Computed values

- Ta2CoNiB2 in Pmc21, partner: Cu(111), face: (1 0 0): r2SCAN work of adhesion Wad on Cu(111) (r2SCAN) 3.63 J/m2, wetting ratio Wad/2γ with Cu(111) (r²SCAN) 1.16